crystal  method  result
TaB(010) on Cr2O3(01-12)  r2SCAN+rVV10  shortest distance across the interface 2.15 angstrom; interface dipole barrier 0.47 eV
PdCoO2(01-12) on V2Se9(110)  r2SCAN+rVV10  shortest distance across the interface 1.93 angstrom; interface dipole barrier 0.05 eV
Nb4O5(100) on GaAs(110)  r2SCAN+rVV10  shortest distance across the interface 1.91 angstrom; interface dipole barrier -0.90 eV
P6/mmm YbSi2(11-21) on P-4m2 Ga2AsP(100) [zincblende (110)], fit 2  r2SCAN+rVV10  shortest distance across the interface 2.30 angstrom; interface dipole barrier 0.146 eV
ZrN(100) on LuNbO4(010)  r2SCAN+rVV10  shortest distance across the interface 2.13 angstrom; interface dipole barrier -2.03 eV
NiSi2(110) on MgO(100)  r2SCAN+rVV10  shortest distance across the interface 3.13 angstrom; interface dipole barrier 0.424 eV
V(110) on Zn2SiO4(11-20)  r2SCAN+rVV10  shortest distance across the interface 1.98 angstrom; interface dipole barrier -0.93 eV
TaSi2(10-10) on AlP(110)  r2SCAN+rVV10  shortest distance across the interface 2.37 angstrom; interface dipole barrier -1.06 eV
Im-3m K(100) on Pnma Ba3GeO(010)  r2SCAN+rVV10  shortest distance across the interface 2.74 angstrom; interface dipole barrier 0.716 eV
RbGeI3(100) on BaZnO2(01-12)  r2SCAN+rVV10  shortest distance across the interface 1.73 angstrom
VP(10-10) on In2Si2O7(110)  r2SCAN+rVV10  shortest distance across the interface 1.67 angstrom; interface dipole barrier 0.315 eV
tetragonal MoO2(101) on BaAgSb(0001)  r2SCAN+rVV10  shortest distance across the interface 2.60 angstrom; interface dipole barrier 1.98 eV
Fm-3m Ni(100) on Pnma CaMnO3(010)  r2SCAN+rVV10  shortest distance across the interface 1.87 angstrom; interface dipole barrier -1.06 eV
Pnma TiSi(210) on P-62m SrP(10-10)  r2SCAN+rVV10  shortest distance across the interface 2.28 angstrom; interface dipole barrier 2.12 eV
Im-3m Mo(111) on P63mc MgTe(10-10)  r2SCAN+rVV10  shortest distance across the interface 2.75 angstrom; interface dipole barrier -0.765 eV
Ru2Si(100) on CaZn2As2(0001)  r2SCAN+rVV10  shortest distance across the interface 2.43 angstrom; interface dipole barrier 0.224 eV
Pm-3m RuAl(100) on P-1 Nb2Se9(001)  r2SCAN+rVV10  shortest distance across the interface 2.42 angstrom; interface dipole barrier -0.80 eV
TaNi2(001) on CuInS2(110)  r2SCAN+rVV10  shortest distance across the interface 2.20 angstrom; interface dipole barrier 0.672 eV
ZrN(100) on SiC2N4(100)  r2SCAN+rVV10  shortest distance across the interface 2.17 angstrom; interface dipole barrier -4.86 eV
BaPd(010) on NbRuSb(110), fit 2  r2SCAN+rVV10  shortest distance across the interface 2.72 angstrom; interface dipole barrier -2.04 eV
VN(100) on cubic CdS(100)  r2SCAN+rVV10  shortest distance across the interface 2.31 angstrom; interface dipole barrier -0.302 eV
Cu2ZnSnSe4(100) on ZnCr2O4(100)  r2SCAN+rVV10  shortest distance across the interface 1.97 angstrom; interface dipole barrier -0.99 eV
ZrN(100) on PbS(100)  r2SCAN+rVV10  shortest distance across the interface 2.87 angstrom
Fd-3m TiW(100) [bcc (100)] on C2/m MnPS3(001)  r2SCAN+rVV10  shortest distance across the interface 2.35 angstrom; interface dipole barrier -0.76 eV
Mo(111) on hexagonal BN(0001), fit 2  r2SCAN+rVV10  shortest distance across the interface 2.70 angstrom; interface dipole barrier 1.22 eV
Ag(100) on rhombohedral CuAlO2(01-12)  r2SCAN+rVV10  shortest distance across the interface 2.64 angstrom; interface dipole barrier 0.522 eV
P42/mnm TaO2(100) on Pbcn MgNb2O6(100)  r2SCAN+rVV10  shortest distance across the interface 2.03 angstrom; interface dipole barrier 2.53 eV
TaAs(001) on RuGe(100)  r2SCAN+rVV10  shortest distance across the interface 2.57 angstrom
P-3m1 PtSe2(0001) on R-3m LaCuO2(01-12)  r2SCAN+rVV10  shortest distance across the interface 2.96 angstrom; interface dipole barrier 0.749 eV
Ta3N5(110) on trigonal GeO2(10-10)  r2SCAN+rVV10  shortest distance across the interface 1.83 angstrom
NbRuSb(110) on Cu2O(110)  r2SCAN+rVV10  shortest distance across the interface 2.08 angstrom
ErSb(100) on ferroelectric orthorhombic HfO2(100)  r2SCAN+rVV10  shortest distance across the interface 2.11 angstrom; interface dipole barrier -0.15 eV